{"compound": "monoclinic Cs2N2Br", "space_group": "#12", "method": "r2SCAN+rVV10", "closest N–N contact distance [Å]": 1.16, "minimum Cs–N interatomic distance [Å]": 3.12, "minimum Cs–Br interatomic distance [Å]": 3.57}